DFT results

FrIn3Cl8 [P-3m1, #164] was studied in r2SCAN + SOC, where its valence spin splitting equals 0.00 meV, its valence spin splitting coefficient α equals 0.00 eV Å, its conduction spin splitting equals 0.00 meV and its conduction spin splitting coefficient α equals 0.00 eV Å. Within r2SCAN with HSE06 band edges, Ni on Cu's site in AgCuGa2Se4 [I-4] is found to have a transition level above valence band (+1/0) of 0.61 eV and a transition level below conduction band (+1/0) of 0.69 eV. Within r2SCAN+rVV10, alpha-SnSe [Pnma] (at 300 K) is found to have a frequency below which heat is carried in 100 nm grains (50%) of 45 cm-1 and a frequency below which heat is carried in 100 nm grains (90%) of 139 cm-1. Within r²SCAN, Pm3Os2O10 [C2/m, #12] (remark: 4f levels left out) is found to have a states at Fermi level with spin-orbit coupling of 0.21 per eV per atom. Within r²SCAN, barium vanadium trisulfide (BaVS3) [Cc, #9] is found to have a mean Bader basin volume (Ba) of 26.6 Å³, a mean Bader basin volume (V) of 9.3 Å³ and a mean Bader basin volume (S) of 27.6 Å³. Within r2SCAN with HSE06 band edges, a Ge vacancy defect in Ag2HgGeS4 [Pc, #7] (in the growth limit that most favours this defect) (remark: further charges may be stable) is found to have a formation energy with Fermi level in mid gap of 1.78 eV. BiMgO3 [Pnma, #62] was studied in HSE06 + SOC, where its undoped Seebeck coefficient (a, 300 K) equals 8 μV/K, its undoped Seebeck coefficient (a, 600 K) equals 11 μV/K, its undoped Seebeck coefficient (a, 900 K) equals 15 μV/K, its undoped Seebeck coefficient (b, 300 K) equals -1 μV/K, its undoped Seebeck coefficient (b, 600 K) equals 6 μV/K and its undoped Seebeck coefficient (b, 900 K) equals 10 μV/K. Within HSE06, a substitutional Zn atom next to a substitutional Se atom in elemental silicon (Si) is found to have a binding energy (positive if they attract) (Fermi level at the valence band's top) of 1.61 eV, a binding energy (positive if they attract) (Fermi level at mid-gap) of 2.42 eV, a binding energy (positive if they attract) (Fermi level at the conduction band's bottom) of 1.66 eV and a binding energy (positive if they attract) (between neutral defects) of 3.01 eV. Within MACE-MPA-0 (machine-learned potential), SnGe6C [P3m1, #156] (uniaxial strain ∥ [0001]: +0.75%) (remark: without LO-TO splitting) is found to have a highest zone-center phonon of 431 cm⁻¹. MnCo4Ge6 [I-42m, #121] was studied in PBEsol, where its resistivity at 300 K (a) equals 48 μΩ cm and its resistivity at 300 K (c) equals 72 μΩ cm. Within PET-MAD-S 1.6 (machine-learned potential), GeSnSTe [P4/mmm, #123] is found to have an elastic constant C44 of 18.05 GPa, a Poisson's ratio (Hill average) of 0.259, a longitudinal speed of sound in a polycrystal of 4.077 km/s, a transverse speed of sound in a polycrystal of 2.325 km/s and an elastic Debye temperature of 258.0 K. InBi [P4/mmm] was studied in r²SCAN, where its lattice constant a equals 3.408 Å, its lattice constant c equals 5.142 Å, its density equals 9.002 g/cm³, its mean distance to the nearest neighbour equals 3.408 Å, its shortest distance from Bi to its first shell of neighbours equals 3.408 Å and its longest distance from Bi to its first shell of neighbours equals 3.524 Å. Within r²SCAN, Tl3Sc2VS6 [C2/m] is found to have a nearest neighbours (V–S) of 2.47 Å, a nearest neighbours (Sc–S) of 2.59 Å and a nearest neighbours (Tl–S) of 3.15 Å. Within r2SCAN+rVV10, R-3m MoB2(10-14) on P4mm BaTiO3(210) is found to have a shortest distance across of 1.41 Å and an interface dipole of 1.43 eV. BiNpCl6 [R-3, #148] was studied in r2SCAN+rVV10, where its energy above hull equals 76 meV/atom, its cohesive energy equals 3.72 eV/atom, its density equals 4.66 g/cm³ and its formation energy with spin-orbit coupling equals -1.724 eV/atom. Within LAK, Pb3HgS2Te2 [P3m1, #156] (remark: doubtful: it includes the strain energy of another functional's geometry) is found to have a formation energy of -0.4 eV per atom. Electron carriers in distrontium stannate (Sr2SnO4) [Cmce, #64] was studied in r2SCAN + SOC, where its Seebeck coefficient at 900 K (doping 1e+18 per cm³) equals -521 μV/K, its Seebeck coefficient at 900 K (doping 1e+19 per cm³) equals -325 μV/K and its Seebeck coefficient at 900 K (doping 1e+20 per cm³) equals -146 μV/K. NaAc2US6 [R3, #146] was studied in HSE06, where its calculated band gap equals 3.0 eV. inverse spinel dimagnesium titanate [Imma, #74] was studied in r²SCAN, where its hole mass (along a) equals 2.7 m_e, its hole mass (along c) equals 4.1 m_e and its hole mass (along b) equals 7.6 m_e. Within r2SCAN + SOC, BaMnGa2Ge [P4/mmm] is found to have a magnetic anisotropy constant of -0.079 MJ/m³ and a magnetic anisotropy energy of -0.054 meV per magnetic atom. Within r2SCAN + SOC, electrons in MoP2O8 [P21212] (remark: The electrons are so heavy that they may hop rather than move in bands, which the calculation assumes) is found to have a Seebeck coefficient at 300 K (doping 1e+18 per cm³) of -749 μV/K, a Seebeck coefficient at 300 K (doping 1e+19 per cm³) of -551 μV/K, a Seebeck coefficient at 300 K (doping 1e+20 per cm³) of -354 μV/K and a Seebeck coefficient at 300 K (doping 1e+21 per cm³) of -163 μV/K. CuAlSnS4 [Imma] was studied in HSE06 + SOC, where its undoped carriers of each sign (900 K) equals 3e+16 per cm³. Within r²SCAN, Ni6In2AlSn3 [Pmm2, #25] is found to have a colour CIELAB (L*) of 76, a colour CIELAB (a*) of 7, a colour CIELAB (b*) of 13 and a colour CIELAB (C*) of 15. Within r²SCAN, Sr2BiF8 [Immm] is found to have an interband ε2 (0.5 eV) of 0.00, an interband ε2 (0.75 eV) of 0.00, an interband ε2 (1 eV) of 0.00, an interband ε2 (1.25 eV) of 0.01, an interband ε2 (1.5 eV) of 1.2 and an interband ε2 (2 eV) of 0.89. La4Co2Zn3 [P2/m, #10] was studied in r²SCAN, where its elastic constant (C46) equals -5.7 GPa. Within r2SCAN+rVV10 with HSE06 band edges, a Pr dopant on a Sn site in stannous monofluorophosphate (SnPO3F) [P2_1/c, #14] (in the growth limit that most favours this defect) is found to have a formation energy with Fermi level at valence band top (charge +1) of -0.15 eV, a formation energy with Fermi level at valence band top (charge 0) of 2.94 eV and a formation energy with Fermi level at valence band top (charge -1) of 7.19 eV. Within PET-OMat-S (machine-learned potential), V3WC4 [Fmm2] is found to have a transverse speed of sound in a polycrystal of 4.655 km/s and an elastic Debye temperature of 726.6 K. Re2O4Cl5 [P1, #1] was studied in r2SCAN+rVV10, where its isochoric specific heat at 298 K equals 0.367 J/(g K). Within r2SCAN+rVV10, Rb2BiUTe4 [P2/m, #10] is found to have a magnetic moment of 0.0 μB per atom. A 2D slab of o-silicon diphosphide [Pnma, #62] (2 layers thick) was studied in rVV10, where its electron effective mass equals 0.25 electron masses. Eu3Si2S8 [R-3c] was studied in r²SCAN, where its nearest neighbours (Si–S) equals 2.12 Å and its nearest neighbours (Eu–S) equals 2.84 Å. Within HSE06, rutile nickel difluoride is found to have an electronic permittivity of 2.45, a refractive index of 1.57, a birefringence of 0.034, a reflectance below the gap of 0.049 and an electronic polarisability of 2.61 Å³ per formula unit. As measured, it has a refractive index of 1.56.